DFT results

At the PET-OMat, Reuss's bound at 300 K, on a structure that the potential relaxed and DFT didn't level, wurtzite beryllium oxide shows a bulk modulus of 195 GPa. In the lab, it shows a bulk modulus of 220.1 GPa (adiabatic). According to r²SCAN+U, cubic Sr2NiIrO6 has a minimum Ir–O interatomic distance of 1.92 Å, a minimum Ni–O interatomic distance of 2.02 Å and a minimum Sr–O interatomic distance of 2.78 Å.